Simulation summary

Calculations on wakefieldite (CeVO4) with optB86b-vdW yield a M_tot per f.u. of 1.00 μB.
With HSE06, we obtain for CuScCr2Se6 (#146) (remark: another spin order may be lower) a M_tot per f.u. of 4.60 μB.
Calculations on Li2TlLuO4 (I-4m2) with r²SCAN yield a M_tot per f.u. of 0.00 μB.
Calculations on Na2MgF4 (#139) with r²SCAN0 yield a M_tot per f.u. of 0.00 μB.
Calculations on V3Se2S2 (#8) with LDA (remark: another spin order may be lower) yield a M_tot per f.u. of 1.94 μB.
Calculations on Rb4CuPBr3 (#187) with HSE06 (remark: doubtful: the k-mesh, or the interpolation on it, may be too coarse) yield a M_tot per f.u. of 0.00 μB.
With r²SCAN+rVV10, we obtain for KCaCeSbO6 (R3) a M_tot per f.u. of 0.00 μB.
Calculations on CoZnAl2 (#136) with GGA-PBE yield a M_tot per f.u. of 0.00 μB.
With r²SCAN, we obtain for Na12Co5Sn31 (#5) (remark: the magnetic order is undecided) a M_tot per f.u. of 1.27 μB.
With GGA-PBE, we obtain for Ni2ZrSn (Fm-3m) a M_tot per f.u. of 0.00 μB.
With GGA-PBEsol, we obtain for Li2Ti3VO8 (P4332) (remark: not the ground state) a M_tot per f.u. of 2.51 μB.
With r²SCAN, we obtain for Sc2Ir5SnB2 (#127) a M_tot per f.u. of 0.00 μB.
Calculations on Li15Zn2Si3 (#166) with GGA-PBE yield a M_tot per f.u. of 0.00 μB.
With r²SCANh, we obtain for Rb4LuBi(IO3)10 (#5) a M_tot per f.u. of 0.00 μB.
With GGA-PBE, we obtain for UPt2Si2 (P4/nmm) a M_tot per f.u. of 0.00 μB.
Calculations on GeIrO4 (#65) with r²SCAN yield a M_tot per f.u. of 0.00 μB.